First-principles data

| Compound | Space group | Theory | Lowest optical phonon at the zone centre (negative if imaginary) [cm⁻¹] | Mean linear thermal expansion coefficient at 300 K [10⁻⁶/K] | Mean Grüneisen parameter at 300 K | Heat capacity at constant pressure at 300 K [J/(mol K)] | Entropy at 298.15 K [J/(mol K)] |
|---|---|---|---|---|---|---|---|
| CaMg2La | #225 | PET-OMAD-S (machine-learned potential) | 137.3 | 17.68 | 1.212 | 97.88 | 154.36 |